- Sc2HfRu3 intermetallic (space group #164): DFT (r2SCAN) energy above the convex hull 1 meV per atom, cohesive energy of the solid 6.25 eV atom⁻¹, Fermi-level density of states 0.55 per eV per atom, γ_bare 7.80 mJ/(mol K²), ρ 9.63 g/cm3, SOC-corrected formation energy -0.698 eV atom⁻¹
- Co6 Ge2 Si1 Zn3 (space group #65): PBEsol+DMFT Sommerfeld coefficient γ 23.74 mJ/(mol K²)
- La2Zn6Ge3 (lanthanum zinc germanide) (space group #189): DFT (r2SCAN) energy above the convex hull 0.0 meV per atom, cohesive energy of the solid 3.09 eV atom⁻¹, Fermi-level density of states 0.10 per eV per atom, γ_bare 2.5 mJ/(mol K²), ρ 6.99 g/cm3
- Nb4CuGaC2 (niobium copper gallium carbide) (space group #187): DFT (r2SCAN) energy above the convex hull 107 meV per atom, cohesive energy of the solid 6.40 eV atom⁻¹, Fermi-level density of states 0.42 per eV per atom, γ_bare 7.92 mJ/(mol K²), ρ 7.74 g/cm3